Simulation summary

| Formula | Space group | Method | Remark | Undoped electrical conductivity over relaxation time at 900 K [×10¹⁸ per Ω m s] |
|---|---|---|---|---|
| Ag2MgSnS4 | I-4, No. 82 | r2SCAN + spin-orbit coupling | The undoped crystal's own electrons and holes change the coefficient by 10 μV/K or more up to 10¹⁸ per cm³ at 900 K, and the second set's often at heavier doping and lower temperature too. Those values hang on the gap, and on giving electrons and holes the same relaxation time. r2SCAN usually makes a gap too narrow. HSE06 gives these bands a gap of 1.94 eV | 0.0033 |